Simulation summary

compound  symmetry  functional  unit-cell volume (hexagonal axes) [Å³]  number of atoms in the cell
ferroelectric LiTaO3  R3c  LDA  306.6  30